Within DD-r2SCANH, substitutional Sb on the Te site (site 5 of 6) in MgZn$_5$Te$_6$ in P3m1 (1 out of 18) is found to have a calculated gap between filled and empty levels of 0.000 eV.

CsRbK$_2$Ca$_4$As$_4$ in I4mm was studied in HSE06, where its formation energy equals -0.95 eV/atom.

Within r2SCAN+U, CsRb$_2$NpCl$_6$ in P2$_1$/c is found to have a band centre from the valence band top (filled shells, Np 5f) of -0.26 eV, an electrons per atom (filled shells, Cl 3p) of 5.6 and a band centre from the valence band top (filled shells, Cl 3p) of -3.06 eV.

Within HSE06, Ta$_2$RhPd in P4/mmm is found to have a lowest optical phonon at the zone centre (negative if imaginary) of 102.2 cm⁻¹.